crystal	space group	method	result
HfRh4Zn2Ge (hafnium rhodium zinc germanide)	P4/mmm	r2SCAN meta-GGA	number of electrons in occupied 5d states per Hf atom 3.0; EF-referenced center of mass of the occupied Hf 5d partial DOS -3.50 eV; number of electrons in occupied 4d states per Rh atom 8.5; EF-referenced center of mass of the occupied Rh 4d partial DOS -3.03 eV; number of electrons in occupied 3d states per Zn atom 10; EF-referenced center of mass of the occupied Zn 3d partial DOS -7.62 eV
Sn5SbSe7	Cmcm	r²SCAN+rVV10	number of electrons in occupied 5s states per Sn atom 1.8; EF-referenced center of mass of the occupied Sn 5s partial DOS -6.06 eV; number of electrons in occupied 5p states per Sn atom 1.8; number of electrons in occupied 5s states per Sb atom 1.9; EF-referenced center of mass of the occupied Sb 5s partial DOS -8.88 eV; number of electrons in occupied 5p states per Sb atom 2.5
AgNb2PS10	C2/c	r²SCAN+rVV10	number of electrons in occupied 4d states per Ag atom 9.9; occupied Ag 4d band center relative to the valence band maximum -3.39 eV; number of electrons in occupied 4d states per Nb atom 4.0; occupied Nb 4d band center relative to the valence band maximum -3.16 eV; number of electrons in occupied 3p states per P atom 2.8; number of electrons in occupied 3p states per S atom 4.3
LaY2Mg3Pt3 intermetallic	Amm2	r2SCAN meta-GGA	number of electrons in occupied 5d states per Pt atom 9.2; EF-referenced center of mass of the occupied Pt 5d partial DOS -3.52 eV
BaYIn intermetallic	P4/nmm	r2SCAN meta-GGA	number of electrons in occupied 5p states per In atom 3.2; EF-referenced center of mass of the occupied In 5p partial DOS -1.09 eV
NiAu5Zn4 intermetallic	P4/mmm	r2SCAN meta-GGA	number of electrons in occupied 3d states per Ni atom 9.0; EF-referenced center of mass of the occupied Ni 3d partial DOS -1.05 eV; number of electrons in occupied 5d states per Au atom 9.8; EF-referenced center of mass of the occupied Au 5d partial DOS -5.08 eV; number of electrons in occupied 3d states per Zn atom 10; EF-referenced center of mass of the occupied Zn 3d partial DOS -7.92 eV
TlHIF7	P-1	r2SCAN meta-GGA	number of electrons in occupied 6s states per Tl atom 2.0; occupied Tl 6s band center relative to the valence band maximum -1.21 eV; number of electrons in occupied 6p states per Tl atom 0.3; occupied Tl 6p band center relative to the valence band maximum -3.00 eV; number of electrons in occupied 1s states per H atom 0.3; occupied H 1s band center relative to the valence band maximum -6.02 eV
Sr2BiZrO6 (strontium bismuth zirconium oxide)	P2_1/c	r2SCAN meta-GGA	number of electrons in occupied 2p states per O atom 5.1; EF-referenced center of mass of the occupied O 2p partial DOS -3.24 eV
MgHf2Ti3N6 (magnesium hafnium titanium nitride)	C2/m	r2SCAN meta-GGA	number of electrons in occupied 5d states per Hf atom 2.3; EF-referenced center of mass of the occupied Hf 5d partial DOS -5.06 eV; number of electrons in occupied 3d states per Ti atom 2.4; EF-referenced center of mass of the occupied Ti 3d partial DOS -3.83 eV; number of electrons in occupied 2p states per N atom 4.3; EF-referenced center of mass of the occupied N 2p partial DOS -5.17 eV
ZrNi2Sn2	P4/nmm	r2SCAN meta-GGA	number of electrons in occupied 4d states per Zr atom 3.0; EF-referenced center of mass of the occupied Zr 4d partial DOS -2.06 eV; number of electrons in occupied 3d states per Ni atom 9.0; EF-referenced center of mass of the occupied Ni 3d partial DOS -2.05 eV; number of electrons in occupied 5s states per Sn atom 1.4; EF-referenced center of mass of the occupied Sn 5s partial DOS -8.33 eV
CaLaIrCu intermetallic	Amm2	r2SCAN meta-GGA	number of electrons in occupied 3d states per Cu atom 9.8; EF-referenced center of mass of the occupied Cu 3d partial DOS -3.13 eV
ordered LaCu2Sn1.5Ge0.5	P-4m2	r2SCAN meta-GGA	number of electrons in occupied 5s states per Sn atom 1.4; EF-referenced center of mass of the occupied Sn 5s partial DOS -7.63 eV; number of electrons in occupied 5p states per Sn atom 3.1; EF-referenced center of mass of the occupied Sn 5p partial DOS -2.74 eV; number of electrons in occupied 4s states per Ge atom 1.6; EF-referenced center of mass of the occupied Ge 4s partial DOS -8.34 eV
CsRb2SrBr5 (cesium rubidium strontium bromide)	Immm	r²SCAN+rVV10	number of electrons in occupied 5p states per Cs atom 6.0; occupied Cs 5p band center relative to the valence band maximum -7.12 eV; number of electrons in occupied 4p states per Rb atom 6.0; occupied Rb 4p band center relative to the valence band maximum -9.29 eV; number of electrons in occupied 4p states per Br atom 5.8; occupied Br 4p band center relative to the valence band maximum -0.95 eV
La2HgGe2 (lanthanum mercury germanide)	P4/mbm	r2SCAN meta-GGA	number of electrons in occupied 4s states per Ge atom 1.4; EF-referenced center of mass of the occupied Ge 4s partial DOS -8.16 eV; number of electrons in occupied 4p states per Ge atom 2.9; EF-referenced center of mass of the occupied Ge 4p partial DOS -2.12 eV
MnIr4Ga3 intermetallic	Pmmm	r2SCAN meta-GGA	number of electrons in occupied 4p states per Ga atom 2.2; EF-referenced center of mass of the occupied Ga 4p partial DOS -5.24 eV
Li2TiTaIr2Ga2	P-4m2	r2SCAN meta-GGA	number of electrons in occupied 3d states per Ti atom 2.9; EF-referenced center of mass of the occupied Ti 3d partial DOS -1.52 eV; number of electrons in occupied 5d states per Ta atom 4.0; EF-referenced center of mass of the occupied Ta 5d partial DOS -2.32 eV; number of electrons in occupied 5d states per Ir atom 8.0; EF-referenced center of mass of the occupied Ir 5d partial DOS -3.00 eV
K2FeF6 (potassium iron fluoride)	C2/m	r²SCAN+U	number of electrons in occupied 3p states per K atom 6.0; occupied K 3p band center relative to the valence band maximum -10.32 eV; number of electrons in occupied 3d states per Fe atom 5.4; occupied Fe 3d band center relative to the valence band maximum -5.89 eV; number of electrons in occupied 2p states per F atom 5.6; occupied F 2p band center relative to the valence band maximum -2.59 eV
C8H12NNaO10	P-1	r²SCAN+rVV10	number of electrons in occupied 2p states per C atom 2.5; occupied C 2p band center relative to the valence band maximum -4.57 eV; number of electrons in occupied 2p states per O atom 4.8; occupied O 2p band center relative to the valence band maximum -3.04 eV; number of electrons in occupied 2p states per N atom 1.8; occupied N 2p band center relative to the valence band maximum -7.57 eV
Hf3NbGa2	Cmmm	r2SCAN meta-GGA	number of electrons in occupied 5d states per Hf atom 3.0; EF-referenced center of mass of the occupied Hf 5d partial DOS -1.71 eV; number of electrons in occupied 4d states per Nb atom 4.4; EF-referenced center of mass of the occupied Nb 4d partial DOS -1.27 eV; number of electrons in occupied 4s states per Ga atom 1.1; EF-referenced center of mass of the occupied Ga 4s partial DOS -6.72 eV
TaNi14Zn	P4/mmm	r2SCAN meta-GGA	number of electrons in occupied 5d states per Ta atom 4.2; EF-referenced center of mass of the occupied Ta 5d partial DOS -3.57 eV; number of electrons in occupied 3d states per Ni atom 8.8; EF-referenced center of mass of the occupied Ni 3d partial DOS -2.20 eV; number of electrons in occupied 3d states per Zn atom 10; EF-referenced center of mass of the occupied Zn 3d partial DOS -7.29 eV
BaCu3Ga intermetallic	Imma	r2SCAN meta-GGA	number of electrons in occupied 4p states per Ga atom 3.1; EF-referenced center of mass of the occupied Ga 4p partial DOS -2.45 eV
TaV2Ga2 intermetallic	C2/m	r2SCAN meta-GGA	number of electrons in occupied 5d states per Ta atom 4.1; EF-referenced center of mass of the occupied Ta 5d partial DOS -2.11 eV; number of electrons in occupied 3d states per V atom 3.9; EF-referenced center of mass of the occupied V 3d partial DOS -1.40 eV; number of electrons in occupied 4s states per Ga atom 1.1; EF-referenced center of mass of the occupied Ga 4s partial DOS -6.91 eV
Rh2CuSb	Fm-3m	r2SCAN meta-GGA	number of electrons in occupied 5p states per Sb atom 3.2; EF-referenced center of mass of the occupied Sb 5p partial DOS -5.46 eV
ε-Lu2S3	-	r2SCAN meta-GGA	number of electrons in occupied 5d states per Lu atom 1.8; number of electrons in occupied 4f states per Lu atom 14; occupied Lu 4f band center relative to the valence band maximum -3.79 eV; number of electrons in occupied 3p states per S atom 4.8; occupied S 3p band center relative to the valence band maximum -1.87 eV